Within hybrid DFT (HSE06), SrYFe2O5 [P4/mmm] is found to have a unit cell volume of 111.5 Å³ and a number of formula units Z of 1. Within r²SCAN0, Na2CN2 [C2/m] is found to have a volume of the unit cell (10 atoms) of 126.0 Å³. Within r²SCAN+U+rVV10, RbTlWCl6 [P-31c] is found to have a unit cell volume (18 atoms) of 558.4 Å³. Within hybrid DFT (HSE06), EuAgSeF [P4/nmm] is found to have a unit-cell volume (Z = 2) of 162.0 Å³.